Computed values

formula  symmetry  functional  result
PtTi₃  Pm-3n  r²SCAN+rVV10  volume of the unit cell (8 atoms) 125.6 Å³
InSbSe₂  R3m  DFT-LDA  conventional cell volume (hexagonal axes, 12 atoms) 323.8 Å³
Al₂BiLaO₆  P4/nbm  r²SCAN  volume of the conventional unit cell 215.9 Å³; number of formula units Z 2
ordered GaP₀.₂₅As₀.₇₅  P3m1  GGA-PBEsol  cell volume (8 atoms) 176.1 Å³
Hf6AlSiC4  P-6m2  MACE-MPA-0 (machine-learned potential)  volume of the conventional unit cell 179.2 Å³; number of formula units Z 1
GeZr₄S₃Se₇  P3m1  vdW-DF2  cell volume 406.8 Å³; number of formula units Z 1; volume per atom 27.12 Å³
SnZn₂SiN₄  Pmn2₁  r²SCAN  unit cell volume 187.7 Å³; number of formula units Z 2; volume per atom 11.73 Å³
AgNa₃F₄  Pm-3m  GGA-PBEsol  unit cell volume 107.3 Å³; number of formula units Z 1
Hg₃SSeTe  Cm  DFT-LDA  unit cell volume 344.7 Å³; number of formula units Z 2
orthorhombic silicon diarsenide  Pbam  r²SCAN+rVV10  cell volume 558.5 Å³; number of formula units Z 8
GaRu₂P  P2₁  PET-MAD-S 1.6 (machine-learned potential)  cell volume 110.8 Å³; number of atoms in the cell 8
scheelite-type PbWO4  I41/a  r²SCAN+rVV10  unit-cell volume (Z = 4) 354.7 Å³; volume per atom 14.78 Å³
ScSb₃Se₂Te₄  R3m  r²SCAN+D3(BJ)  unit cell volume (hexagonal axes, 30 atoms) 898.5 Å³; volume per atom 29.95 Å³
TaGaBaK₂N₄  Pnna  GGA-PBEsol  unit cell volume 673.9 Å³; number of formula units Z 4; volume per atom 18.72 Å³
SnAu₅  R32  MS-PBEl  volume of the conventional unit cell (hexagonal axes) 322.1 Å³; number of atoms in the cell 18
HfTi2Cu3Ga3  Amm2  PET-OMat-S (machine-learned potential)  cell volume 274.3 Å³; number of formula units Z 2; volume per atom 15.24 Å³
Co₂CdMgO₄  Cmmm  r²SCAN  unit cell volume 166.2 Å³; number of formula units Z 2; volume per atom 10.39 Å³
TaNiSi4  R-3m  MS0  cell volume V (hexagonal axes) 263.4 Å³; number of formula units Z 3
ZnMoMgB₂  P3m1  r²SCAN  conventional cell volume (Z = 1) 61.20 Å³
Cr₄TaHf  F-43m  r²SCAN  unit cell volume (Z = 4) 338.6 Å³
BaBS₃  P2₁/c  r²SCAN  cell volume V 544.2 Å³; number of atoms in the cell 20
Sc2AgGa3  P3m1  PET-OMat-S (machine-learned potential)  volume of the unit cell 112.5 Å³; number of atoms in the cell 6; volume per atom 18.75 Å³
ZnInAsTe  R3m  r²SCAN+rVV10  unit-cell volume (hexagonal axes, 12 atoms) 338.2 Å³; volume per atom 28.18 Å³
TiHfSi₂O₈  Immm  r²SCAN  unit-cell volume 230.6 Å³; number of formula units Z 2